Calculated properties

compound; space group; functional; result
monoclinic Ti₂ZnSn; C2/m; DFT-r2SCAN; "cell volume V 136.4 Å³; number of formula units Z 2"
tetragonal Zr₂Sn; I4/mcm; PET-OMat-S (machine-learned potential); volume of the conventional unit cell (12 atoms) 276.5 Å³